compound	symmetry	system	method	remark	Seebeck coefficient at 600 K (doping 1e+18 per cm³) [μV/K]	Seebeck coefficient at 600 K (doping 1e+19 per cm³) [μV/K]	Seebeck coefficient at 600 K (doping 1e+20 per cm³) [μV/K]	Seebeck coefficient at 600 K (doping 1e+21 per cm³) [μV/K]
Cu2CdSnTe4	I-42m	electrons	r2SCAN with spin–orbit coupling	The undoped crystal's own electrons and holes change the coefficient by 10 μV/K or more up to 10¹⁹ per cm³ at 300 K, up to 10¹⁹ at 600 K and up to 10²⁰ at 900 K, and the second set's often at heavier doping and lower temperature too. Those values hang on the gap, and on giving electrons and holes the same relaxation time. r2SCAN usually makes a gap too narrow. HSE06 gives these bands a gap of 0.51 eV	-67	-112	-104	-42
orthorhombic HfPdSi	Pnma	hole carriers	r2SCAN with spin–orbit coupling	The undoped crystal's own electrons and holes change the coefficient by 10 μV/K or more up to 10²⁰ per cm³ at 300 K, up to 10²¹ at 600 K and up to 10²¹ at 900 K, and the second set's often at heavier doping and lower temperature too. Those values, of which some even have their sign reversed, hang on the overlap, and on giving electrons and holes the same relaxation time. HSE06 gives these bands no gap	-4	-2	14	67